Simulation summary

crystal, space group, method, result
O3-NaTiS2, R-3m, r2SCAN meta-GGA, ε′(633 nm) 5.8; dielectric loss factor ε″ at 633 nm wavelength 0.64
V6Rh5Ir, C2/m, r2SCAN meta-GGA, partial DOS of V 3d states at E_F per eV and V atom 0.69; partial DOS of Rh 4d states at E_F per eV and Rh atom 0.24; partial DOS of Ir 5d states at E_F per eV and Ir atom 0.19